Simulation summary

Q: What does r²SCAN give for ScRh3C (space group Pm-3m)?
A: The localised surface plasmon Q factor (−ε1/ε2) for 450 nm light is 0.00, the reflectance R at λ = 450 nm is 51 % and the absolute reflectance anisotropy between polarizations at 450 nm is 0 points.